DFT results

r2SCAN+D3(BJ) predicts that triclinic C$_{14}$H$_{10}$N$_{4}$O$_{4}$ [P$\bar{1}$, #2] has a cell volume V of 323.8 Å³ and a number of atoms in the cell of 32.
DFT-HSE06 predicts that monoclinic GaNbO$_{4}$ (gallium niobium oxide) [C2/m, #12] has a cell volume (Z = 4) of 297.3 Å³.